[r2SCAN] Ca5Y3Cu8O16 (P4/mmm): least plasma energy over polarisations = 0.66 eV, ratio of the second-greatest to the greatest of the three principal plasma energies = 1, share of sunlight that a flat surface absorbs = 57 %, transmittance of daylight through a film 10 nm thick = 84 %, plasmonic quality −ε1/ε2 at 633 nm = 0.00, reflectance at 633 nm = 13 %
[r2SCAN] InB3N3P (R3m, no. 160): formation energy = -0.20 eV/atom
[PBEsol] In2Ti2O7 (Fd-3m, no. 227): magnetic moment = 0.00 μB/atom
[r2SCAN] ZrPtSn (F-43m, no. 216), for T = 300 K: median free path (heat carriers) = 62 nm, median speed (heat carriers) = 2.2 km/s, median lifetime (heat carriers) = 25 ps
[r2SCAN] Dy3CuSiS7 (P6_3, no. 173), for T = 300 K: median free path (heat carriers) = 56 nm, median speed (heat carriers) = 2.4 km/s, median lifetime (heat carriers) = 16 ps
[HSE06] ZrGeO4 (I4_1/a, no. 88): theoretical least direct gap = 5.93 eV, theoretical band gap with spin-orbit coupling = 5.77 eV
[AFQMC on cohesion (with the RPA's size correction)] CaZnF4 (I41/a): cohesive energy by AFQMC = 4.503 eV per atom, share of the cohesive energy that comes from correlation = 24 %
[LDA] Ac4GeTe3 (Cmmm, no. 65): magnetic moment = 0.00 μB/atom
[r2SCAN] MgCrF6 (P312): lattice constant a = 4.782 Å, lattice constant c = 4.503 Å, density = 3.543 g/cm³, mean distance to the nearest neighbour = 1.849 Å, shortest distance between two atoms = 1.828 Å
[r2SCAN] epsilon-Cu3Sn (Pmmn, no. 59), dilute solid solution of scandium (remark: it replaces Sn; with a chemical potential of 0.0 eV for the replaced atom): heat of solution from its element = -0.68 eV
[PBEsol] B2 ZnMn (Pm-3m) (remark: without LO-TO splitting): highest zone-center phonon = 252 cm-1
[r²SCAN+rVV10] tetragonal Nb3B2(100)/orthorhombic KAs(001) (remark: this method failed a lab check: work of separation): work of separation = 2.08 J/m²
[r2SCAN] MnCr2Se4 (C2/m, no. 12): elastic constant (C44) = 46.6 GPa, elastic constant (C55) = 38.9 GPa, elastic constant (C66) = 26.9 GPa, elastic constant (C15) = -6.8 GPa, elastic constant (C25) = 2.8 GPa, elastic constant (C35) = -5.1 GPa
[r²SCAN+rVV10] NbBr2Cl2 (Immm, no. 71): theoretical least direct gap = 1.27 eV
[r²SCAN with HSE06 band edges] SrLaGaO4 (I4mm, no. 107), fluorine substituting for oxygen, site 2a: 0 0 0.81 (remark: further charges may be stable): transition level above valence band (+1/0) = 4.77 eV, transition level below conduction band (+1/0) = 0.01 eV
[HSE06] hexagonal FeGe (P6/mmm): lowest optical phonon at the zone centre (negative if imaginary) = 95.12 cm⁻¹